{"compound": "Ag₂HgGeS₄", "space_group": "Pc, #7", "method": "GW (G₀W₀@r2SCAN)", "QP weight at the VBM": 0.74, "CBM quasiparticle weight Z": 0.78}